Simulation summary

Zn2HfSiO6 (P21/c) by r2SCAN meta-GGA => cell volume (Z = 2) 193.8 Å³
ScCo3B2 (P6/mmm) by SevenNet-0 (machine-learned potential) => cell volume 61.75 Å³, number of formula units Z 1, volume per atom 10.29 Å³